Computed values

r²SCAN gives Cu4P3Se4 (space group P-1, no. 2) an elastic constant (C45) of 2.8 GPa, an elastic constant (C46) of -2.1 GPa and an elastic constant (C56) of -6.0 GPa.
TASK predicts that pyrochlore Lu2Ti2O7 (space group Fd-3m) has a calculated excess of the least direct gap over the band gap in TASK of 0.05 eV.
SevenNet-l3i5 (machine-learned potential) predicts that CN3Ti3W (space group P4/mmm, no. 123) has a shear modulus (Hill average) of 114.0 GPa, a Young's modulus (Hill average) of 302.9 GPa, an elastic constant C11 of 529.9 GPa, an elastic constant C12 of 165.8 GPa, an elastic constant C13 of 163.7 GPa and an elastic constant C33 of 599.7 GPa.
HISS gives Ga4LaTi2(100) (space group I4/mmm, no. 139) (3.4 Å film) (remark: doubtful: it includes the strain energy of another functional's geometry) a surface energy of 1.68 J/m².
r²SCAN gives Ag5Ba2CeS6 (space group C2/m, no. 12) a magnetisation of 0.035 T.
r²SCAN gives Hf (hafnium) (space group Fmm2, no. 42) an interband ε2 (0.5 eV) of 69, an interband ε2 (0.75 eV) of 46, an interband ε2 (1 eV) of 46, an interband ε2 (1.25 eV) of 34, an interband ε2 (1.5 eV) of 23 and an interband ε2 (2 eV) of 17.
vdW-DF3-opt2 gives NaGeSb (space group P63mc) (+2% biaxial strain in the (0001) plane) a volume of 28.3 Å³ per atom.
r2SCAN+rVV10 predicts that C16H14N2O10 (space group P-1, no. 2) has a hole mass (at 3° from [1−10]) of 14 m_e.
rVV10 predicts that HfPtS6W (space group P3m1, no. 156) has a lowest optical phonon at the zone centre (negative if imaginary) of 23.58 cm⁻¹.
r2SCAN+rVV10 shifted to the HSE06 gap gives CrSeS (space group P63mc) a refractive index at long wavelengths of 4.48, an electronic permittivity of 20.1, a refractive index at 589 nm of 4.42, a birefringence at long wavelengths of 1.939, a birefringence at 589 nm of 1.137 and an onset of direct absorption at 1 per μm of 0.76 eV.
r²SCAN predicts that Ir6Sc5Zr (space group Immm, no. 71) has an absorption of a small sphere in water (400 to 700 nm) of 19 μm²/μm³ and an absorption of a small sphere in water (700 to 1350 nm) of 5.2 μm²/μm³.
r²SCAN predicts that La2Ni4Ge3Sb (space group P-4m2) has an electrons per atom (filled shells, La 5d) of 2.3, a band centre from the Fermi level (filled shells, La 5d) of -2.83 eV, an electrons per atom (filled shells, La 4f) of 0.2, a band centre from the Fermi level (filled shells, La 4f) of -1.85 eV, an electrons per atom (filled shells, Ni 3d) of 8.9 and a band centre from the Fermi level (filled shells, Ni 3d) of -1.96 eV.
r²SCAN gives Ta2PdNiSi4 (space group Pm) a calculated band gap of 0.00 eV.
HSE06 predicts that BIn3N2PSb (space group Cm, no. 8) has a formation energy of 0.13 eV per atom.
DD-PBE0+SOC predicts that Br2ClCs3H3Rb3 (space group Cm, no. 8) has a calculated band gap of 5.88 eV.
r²SCAN predicts that Rh2NiAl (space group P4/mmm) has a formation energy of -0.57 eV per atom.
LDA gives a 2D slab of Ge2SSe a lowest optical phonon at the zone centre (negative if imaginary) of 79.22 cm⁻¹.
r²SCAN predicts that CaNSnY2 (space group P4/mmm, no. 123) has a nearest neighbours (Y–N) of 2.40 Å, a nearest neighbours (Ca–N) of 2.42 Å and a nearest neighbours (Ca–Sn) of 3.39 Å.
r2SCAN+U predicts that MgCo2SbO6 (space group R3) has a rms displacement at 298 K (O, c) of 0.073 Å and a rms displacement at 298 K (O, perpendicular to c) of 0.067 Å.
r²SCAN predicts that O2S2SnSr2 (space group C2/m, no. 12) has an electron density of states mass of 0.75 m_e, an effective density of conduction states at 300 K of 1.6e+19 per cm³, a distance to the next conduction band of 1.76 eV, a hole mass of 1.4 m_e, a hole density of states mass of 3.8 m_e and an effective density of valence states at 300 K of 1.8e+20 per cm³.
r²SCAN predicts that MnPd4 (space group I4/m, no. 87) has a bulk modulus of 166 GPa.
r²SCAN gives AgS2Sc (space group P-3m1, no. 164) a static dielectric constant of 25.3.
r2SCAN+rVV10 gives Al(OH)2I·2H2O (space group C2/c) an energy above hull of 0.0 meV/atom, a cohesive energy of 3.99 eV/atom, a density of 2.63 g/cm³ and a formation energy with spin-orbit coupling of -1.441 eV/atom.
SevenNet-0 (machine-learned potential) predicts that Pb2S3Sn (space group Amm2, no. 38) has a volume of 26.7 Å³ per atom.
HSE06 gives a defect pair of zinc on the gallium site and the hydrogen interstitial in GaSb (gallium antimonide) a binding energy (positive if they attract) (Fermi level at the valence band's top) of 0.54 eV, a binding energy (positive if they attract) (Fermi level at mid-gap) of 0.54 eV and a binding energy (positive if they attract) (between neutral defects) of 1.29 eV.
r2SCAN+rVV10 shifted to the HSE06 gap predicts that Bi2PbSe2Te2 (space group R-3m, no. 166) has a calculated onset above band gap of 0.46 eV, an onset of direct absorption at 10 per μm of 1.69 eV, a direct absorption at 589 nm of 35 per μm and an efficiency of an ideal solar cell 0.5 μm thick by direct absorption of 18.1 %.
r²SCAN predicts that Mg3ZnO4 (space group Cm) (at 300 K) has a lattice thermal conductivity (a) of 32 W/(m K), a lattice thermal conductivity (b) of 41 W/(m K) and a lattice thermal conductivity (c) of 31 W/(m K).
SevenNet-l3i5 (machine-learned potential) gives Al3PtTa2 (space group P63/mmc, no. 194) an elastic constant C44 of 46.08 GPa, a Poisson's ratio (Hill average) of 0.371, a longitudinal speed of sound in a polycrystal of 4.785 km/s, a transverse speed of sound in a polycrystal of 2.165 km/s and an elastic Debye temperature of 290.0 K.
r²SCAN predicts that GeSc2Se (space group R-3m, no. 166) has a mean Bader basin volume (Sc) of 11.5 Å³, a mean Bader basin volume (Ge) of 30.5 Å³ and a mean Bader basin volume (Se) of 30.1 Å³.
r²SCAN gives the (100) surface of Sr2WO5 (space group Pnma) (ending in half a plane of O over Sr) a tensile surface stress averaged over directions of -0.1 N/m.
HSE06 gives Al3Ni2 (space group Immm, no. 71) (+2% biaxial strain in the (100) plane) (remark: doubtful: it relaxed to a cell whose proportions differ from the given one's by over 8%) a calculated band gap of 0.00 eV.
r²SCAN gives Ba4O10Ti3 (space group Fmm2, no. 42) a refractive indices for light polarised (along a) of 2.254, a refractive indices for light polarised (along b) of 2.249 and a refractive indices for light polarised (along c) of 2.196.